Computed values

| Formula | Symmetry | Method | Remark | Result |
|---|---|---|---|---|
| sodalite-type Al6Ca4O12S | I-43m | r2SCAN | - | volume of the unit cell (Z = 2) 734.6 Å³ |
| AuCN | P6mm | PET-MAD-S 1.6+D3(BJ) (machine-learned potential) | doubtful: it relaxed to a cell whose proportions differ from the given one's by over 8% | volume of the unit cell (Z = 1) 47.59 Å³; volume per atom 15.86 Å³ |
| Y2InGaO6 | R3 | MACE-MPA-0 (machine-learned potential) | - | volume of the unit cell (hexagonal axes) 395.9 Å³; number of formula units Z 3 |
| NbTaN | P31m | r2SCAN-L | - | volume of the unit cell (9 atoms) 121.3 Å³ |